{"compound": "Cu2LaO4Sb2Te2", "space_group": "I4/mmm, #139", "method": "r²SCAN+rVV10", "PDOS(EF) of lanthanum 5d orbitals per eV per atom of La": 0.015, "PDOS(EF) of lanthanum 4f orbitals per eV per atom of La": 0.003, "PDOS(EF) of copper 3d orbitals per eV per atom of Cu": 0.22, "PDOS(EF) of antimony 5s orbitals per eV per atom of Sb": 0.032, "PDOS(EF) of antimony 5p orbitals per eV per atom of Sb": 0.080, "PDOS(EF) of oxygen 2p orbitals per eV per atom of O": 0.019}
{"compound": "AsLa4OP2", "space_group": "Cmcm, #63", "method": "r²SCAN+rVV10", "PDOS(EF) of lanthanum 5d orbitals per eV per atom of La": 0.66, "PDOS(EF) of lanthanum 4f orbitals per eV per atom of La": 0.052, "PDOS(EF) of arsenic 4s orbitals per eV per atom of As": 0.004, "PDOS(EF) of arsenic 4p orbitals per eV per atom of As": 0.050, "PDOS(EF) of phosphorus 3p orbitals per eV per atom of P": 0.046, "PDOS(EF) of oxygen 2p orbitals per eV per atom of O": 0.049}
{"compound": "Ba3In4Sn2", "space_group": "C2/m, #12", "method": "r2SCAN", "PDOS(EF) of barium 5d orbitals per eV per atom of Ba": 0.44, "PDOS(EF) of indium 5s orbitals per eV per atom of In": 0.031, "PDOS(EF) of indium 5p orbitals per eV per atom of In": 0.29, "PDOS(EF) of tin 5s orbitals per eV per atom of Sn": 0.015, "PDOS(EF) of tin 5p orbitals per eV per atom of Sn": 0.16}
{"compound": "Ce6Mg23Si", "space_group": "Fm-3m", "method": "r2SCAN", "PDOS(EF) of cerium 5d orbitals per eV per atom of Ce": 1.33, "PDOS(EF) of cerium 4f orbitals per eV per atom of Ce": 0.40, "PDOS(EF) of silicon 3p orbitals per eV per atom of Si": 0.14}
{"compound": "InOSc3", "space_group": "Cmcm, #63", "method": "r2SCAN", "PDOS(EF) of scandium 3d orbitals per eV per atom of Sc": 0.53, "PDOS(EF) of indium 5s orbitals per eV per atom of In": 0.005, "PDOS(EF) of indium 5p orbitals per eV per atom of In": 0.21, "PDOS(EF) of oxygen 2p orbitals per eV per atom of O": 0.025}
{"compound": "Ga3Ti2Zn3", "space_group": "Pmmm, #47", "method": "r2SCAN", "PDOS(EF) of titanium 3d orbitals per eV per atom of Ti": 0.81, "PDOS(EF) of zinc 3d orbitals per eV per atom of Zn": 0.010, "PDOS(EF) of gallium 4s orbitals per eV per atom of Ga": 0.010, "PDOS(EF) of gallium 4p orbitals per eV per atom of Ga": 0.12}
{"compound": "AgAl2Au2MgY3", "space_group": "Amm2, #38", "method": "r2SCAN", "PDOS(EF) of yttrium 4d orbitals per eV per atom of Y": 0.86, "PDOS(EF) of silver 4d orbitals per eV per atom of Ag": 0.042, "PDOS(EF) of gold 5d orbitals per eV per atom of Au": 0.070, "PDOS(EF) of aluminum 3p orbitals per eV per atom of Al": 0.47}
{"compound": "Pd2SnY2", "space_group": "P4/mbm, #127", "method": "r2SCAN", "PDOS(EF) of yttrium 4d orbitals per eV per atom of Y": 0.67, "PDOS(EF) of palladium 4d orbitals per eV per atom of Pd": 0.12, "PDOS(EF) of tin 5s orbitals per eV per atom of Sn": 0.034, "PDOS(EF) of tin 5p orbitals per eV per atom of Sn": 0.39}
{"compound": "AgMn2Pt9", "space_group": "P4/mmm, #123", "method": "r2SCAN", "PDOS(EF) of manganese 3d orbitals per eV per atom of Mn": 0.24, "PDOS(EF) of platinum 5d orbitals per eV per atom of Pt": 0.86, "PDOS(EF) of silver 4d orbitals per eV per atom of Ag": 0.16}
{"compound": "Ir2NiSe4", "space_group": "Fd-3m, #227", "method": "r2SCAN", "PDOS(EF) of nickel 3d orbitals per eV per atom of Ni": 1.12, "PDOS(EF) of iridium 5d orbitals per eV per atom of Ir": 0.46, "PDOS(EF) of selenium 4p orbitals per eV per atom of Se": 0.36}
{"compound": "La2Pt9Ga", "space_group": "Cmmm", "method": "r2SCAN", "PDOS(EF) of lanthanum 5d orbitals per eV per atom of La": 0.30, "PDOS(EF) of lanthanum 4f orbitals per eV per atom of La": 0.051, "PDOS(EF) of platinum 5d orbitals per eV per atom of Pt": 0.43, "PDOS(EF) of gallium 4s orbitals per eV per atom of Ga": 0.054, "PDOS(EF) of gallium 4p orbitals per eV per atom of Ga": 0.30}
{"compound": "Au6Ba2GeSi", "space_group": "C2/m, #12", "method": "r2SCAN", "PDOS(EF) of barium 5d orbitals per eV per atom of Ba": 0.49, "PDOS(EF) of gold 5d orbitals per eV per atom of Au": 0.070, "PDOS(EF) of germanium 4s orbitals per eV per atom of Ge": 0.10, "PDOS(EF) of germanium 4p orbitals per eV per atom of Ge": 0.34, "PDOS(EF) of silicon 3p orbitals per eV per atom of Si": 0.32}
{"compound": "P4ScYZr2", "space_group": "P2/m, #10", "method": "r2SCAN", "PDOS(EF) of yttrium 4d orbitals per eV per atom of Y": 0.33, "PDOS(EF) of scandium 3d orbitals per eV per atom of Sc": 0.44, "PDOS(EF) of zirconium 4d orbitals per eV per atom of Zr": 0.85, "PDOS(EF) of phosphorus 3p orbitals per eV per atom of P": 0.12}
{"compound": "CaCuSrTe3", "space_group": "Cmcm, #63", "method": "r²SCAN+rVV10", "PDOS(EF) of strontium 4d orbitals per eV per atom of Sr": 0.12, "PDOS(EF) of calcium 3d orbitals per eV per atom of Ca": 0.14, "PDOS(EF) of copper 3d orbitals per eV per atom of Cu": 0.56, "PDOS(EF) of tellurium 5s orbitals per eV per atom of Te": 0.006, "PDOS(EF) of tellurium 5p orbitals per eV per atom of Te": 0.77}
{"compound": "Sc3MgGa2", "space_group": "P4/mmm", "method": "r2SCAN", "PDOS(EF) of scandium 3d orbitals per eV per atom of Sc": 0.88, "PDOS(EF) of gallium 4s orbitals per eV per atom of Ga": 0.006, "PDOS(EF) of gallium 4p orbitals per eV per atom of Ga": 0.16}
{"compound": "La6Ge2SiTe3", "space_group": "C2/m", "method": "r²SCAN+rVV10", "PDOS(EF) of tellurium 5p orbitals per eV per atom of Te": 0.039}